Formula & Symmetry & System & Method & Result \\
\hline
CoNi3Si4 & P21/m & neutral Ni monovacancy, site 2e at 0.51 0.25 0.6, Ni-rich & r²SCAN & unrelaxed defect formation energy 2.34 eV; variation of the total magnetic moment 0.0 Bohr magnetons \\
MgZn2-type BaMg2 & - & neutral Mg monovacancy, site 6h at 0.84 0.68 0.25, Mg-rich & r²SCAN & unrelaxed defect formation energy 0.91 eV \\